First-principles data

When Cd2HgBeS4 in Pmm2 is calculated with PET-OMat-S (machine-learned potential), the cell volume is 182.6 Å³, the number of formula units Z is 1 and the volume per atom is 22.83 Å³.

We ran SevenNet-l3i5 (machine-learned potential) on CsKPdCl4 in Pmmm and found that its unit cell volume is 247.0 Å³ and its number of formula units Z is 1.